Calculated properties

BiTe (Fm-3m, no. 225)
functional: PET-OMAD-S (machine-learned potential)
unit cell volume (8 atoms): 260.6 Å³

C14H28CoN2O16P4 (P-1, no. 2)
functional: r2SCAN+rVV10
unit cell volume: 597.4 Å³
number of atoms in the cell: 65
volume per atom: 9.190 Å³

LaAgH2 (Cmcm)
functional: r²SCAN
unit cell volume (16 atoms): 238.7 Å³

CaCuOTe (Cmcm)
functional: GGA-PBE
unit cell volume (Z = 4): 298.8 Å³

Ni2Zr2Ca (I4/mmm, no. 139)
functional: rev-vdW-DF2
unit cell volume: 201.2 Å³
number of formula units Z: 2

B2AsP (P-4m2, no. 115)
functional: r²SCAN
unit cell volume: 50.56 Å³
number of atoms in the cell: 4

SnTa3Si (Cmmm, no. 65)
functional: TM
remark: doubtful: the cell isn't fully relaxed
unit cell volume: 347.7 Å³
number of formula units Z: 4

Ruddlesden-Popper Ba2SnO4 (I4/mmm)
functional: r2SCAN+SOC
unit cell volume (14 atoms): 230.2 Å³

Zn2Cd3SSe4 (R3m, no. 160)
functional: Stillinger-Weber (force field)
unit cell volume (hexagonal axes): 750.9 Å³
number of formula units Z: 3
volume per atom: 25.03 Å³

Zn2MnPCl3 (Pmm2)
functional: r²SCAN
unit cell volume: 319.2 Å³
number of formula units Z: 2
volume per atom: 22.80 Å³

HgMgSe2 (Pm, no. 6)
functional: HSE
unit cell volume: 111.3 Å³
number of formula units Z: 1

HfFe4Cu (F-43m)
functional: r²SCAN
unit cell volume (24 atoms): 320.9 Å³
volume per atom: 13.37 Å³

In2GaN3 (P3m1, no. 156)
functional: GGA-PBE
unit cell volume: 175.8 Å³
number of atoms in the cell: 12
volume per atom: 14.65 Å³

Ga2Sc5Ge (I4/mcm, no. 140)
functional: r²SCAN
unit cell volume (32 atoms): 654.4 Å³

Pb3S2Se (P-3m1, no. 164)
functional: GGA-PBEsol
unit cell volume (6 atoms): 159.4 Å³
volume per atom: 26.57 Å³

pyrite PdSe2
functional: rMS-RPBEl
unit cell volume: 240.4 Å³
number of atoms in the cell: 12

GdPtSn (P-62m)
functional: r²SCAN
unit cell volume: 198.2 Å³
number of atoms in the cell: 9
volume per atom: 22.02 Å³

ThTe3 (Cmcm)
functional: r2SCAN+D4
unit cell volume (16 atoms): 514.1 Å³
volume per atom: 32.13 Å³

Zn4GeSiO8 (I-4, no. 82)
functional: r²SCAN
unit cell volume: 327.0 Å³
number of atoms in the cell: 28

cooperite (PtS)
functional: PET-OMat-S (machine-learned potential)
unit cell volume: 76.07 Å³
number of formula units Z: 2

CsSb2S4 (P-1, no. 2)
functional: r²SCAN
unit cell volume (Z = 2): 420.1 Å³

Ba2O(O2) (C2/m)
functional: r²SCAN
unit cell volume (10 atoms): 185.7 Å³

AlNiCoZr (F-43m, no. 216)
functional: GGA-PBE
unit cell volume (16 atoms): 227.8 Å³

Pt3Pd (Pm-3m, no. 221)
functional: r²SCAN
unit cell volume (4 atoms): 60.82 Å³
volume per atom: 15.21 Å³